Computed values

1. a-Sc₀.₆Zr₀.₄O₁.₇/GaN stack: r2SCAN with hybrid band edges (remark: a learned potential made the glass; this method failed a lab check: barrier for electrons) electron barrier height 1.261 eV